formula; functional; remark; computed optical band gap Eg from the Tauc plot [eV]; n at 633 nm
a-Al–Mg–O–N (30.5 at.% Al, 13.1 at.% Mg, 51.3 at.% O and 5.1 at.% N); r2SCAN with HSE06's shift; a learned potential made the glass; 4.652; 1.707
a-Sn–Al–Ga–O (24.9 at.% Sn, 6.7 at.% Al, 3.5 at.% Ga and 65 at.% O); r2SCAN with HSE06's shift; a learned potential made the glass; 2.658; 1.997